Computed values

Q: What does DFT-PBEsol give for zinc-blende Sn0.5Si0.5?
A: The conventional cell volume (8 atoms) is 215.8 Å³.

Q: What does DFT (LDA) give for WSSe (space group No. 160)?
A: The conventional cell volume (hexagonal axes) is 164.8 Å³, the number of formula units Z is 3 and the volume per atom is 18.31 Å³.

Q: What does DFT-r2SCAN give for carborundum (space group No. 44)?
A: The conventional cell volume (Z = 8) is 189.6 Å³ and the volume per atom is 11.85 Å³.

Q: What does DFT-PBEsol give for KBaAs (space group No. 189)?
A: The conventional cell volume (9 atoms) is 305.2 Å³.

Q: What does PET-OMAD-S (machine-learned potential) give for AgNiSn2 (space group No. 164)?
A: The conventional cell volume (4 atoms) is 77.28 Å³.

Task: estimate the SevenNet-l3i5 (machine-learned potential) result for BaSrICl3 (space group No. 160).
Answer: conventional cell volume (hexagonal axes) 657.8 Å³, number of formula units Z 3 and volume per atom 36.54 Å³

Task: estimate the DFT-PBEsol result for InNiSn (space group No. 129).
Answer: conventional cell volume (6 atoms) 114.3 Å³

Task: estimate the r2SCAN+rVV10 result for romarchite (stannous oxide).
Answer: conventional cell volume 68.57 Å³ and number of formula units Z 2

Task: estimate the RPBE result for 1T-chromium ditelluride (space group No. 164).
Answer: conventional cell volume (3 atoms) 108.7 Å³

Q: What does DFT (LDA) give for copper gallium disulfide (space group No. 123)?
A: The conventional cell volume (4 atoms) is 59.64 Å³ and the volume per atom is 14.91 Å³.

Q: What does PBEsol+D3(BJ)-ATM give for CsNbF3 (space group No. 221)?
A: The conventional cell volume (Z = 1) is 79.46 Å³.

Q: What does PET-OMat-S (machine-learned potential) give for Mn7Ni (space group No. 229)?
A: The conventional cell volume (Z = 2) is 187.1 Å³.

Task: estimate the DFT-r2SCAN result for IrSiGe (space group No. 31).
Answer: conventional cell volume 98.16 Å³, number of formula units Z 2 and volume per atom 16.36 Å³

Task: estimate the DFT-r2SCAN result for LuGaF6 (space group Fm-3m).
Answer: conventional cell volume 516.8 Å³, number of atoms in the cell 32 and volume per atom 16.15 Å³

Task: estimate the MACE-MPA-0 (machine-learned potential) result for zinc tantalate (space group No. 44).
Answer: conventional cell volume (18 atoms) 224.4 Å³

Task: estimate the SevenNet-l3i5 (machine-learned potential) result for ScGaIn2O6 (space group No. 146).
Answer: conventional cell volume (hexagonal axes, Z = 3) 363.3 Å³

Task: estimate the MACE-MPA-0 (machine-learned potential) result for ordered Hg0.5Zn0.5S0.5Se0.5 (space group No. 156).
Answer: conventional cell volume (8 atoms) 201.8 Å³ and volume per atom 25.23 Å³

Q: What does r2SCAN+U give for AlCrMoO6 (space group No. 102)?
A: The conventional cell volume is 179.1 Å³ and the number of formula units Z is 2.

Q: What does PET-OMAD-S (machine-learned potential) give for Sr2NH (space group R-3m)?
A: The conventional cell volume (hexagonal axes, 12 atoms) is 229.5 Å³ and the volume per atom is 19.13 Å³.

Q: What does r2SCAN+D3(BJ)-ATM give for Mg2CdZnS4 (space group No. 111)?
A: The conventional cell volume is 177.8 Å³ and the number of formula units Z is 1.

Task: estimate the rev-vdW-DF2 result for PdPtSe2S2 (space group No. 2).
Answer: conventional cell volume (Z = 2) 253.5 Å³

Q: What does DFT-r2SCAN give for Sr2CoO3F (space group No. 20)?
A: The conventional cell volume is 384.4 Å³ and the number of formula units Z is 4.

Task: estimate the DFT-PBEsol result for Ca3AsBi (space group No. 221).
Answer: conventional cell volume (Z = 1) 162.9 Å³ and volume per atom 32.57 Å³

Task: estimate the DFT-r2SCAN result for Ca2Sc2O5 (space group No. 11).
Answer: conventional cell volume 881.3 Å³ and number of formula units Z 8